Crystal	Space group	Method	Hull distance [meV atom⁻¹]	Cohesive energy [eV/atom]	DOS at the Fermi level [per eV per atom]	Unenhanced Sommerfeld coefficient γ [mJ/(mol K²)]	Density [g/cm³]	E_form (SOC) [eV/atom]
Cu1 Ga1 Hf1	P6₃/mmc, No. 194	DFT-r2SCAN	44	4.79	0.62	4.38	10.8	-0.422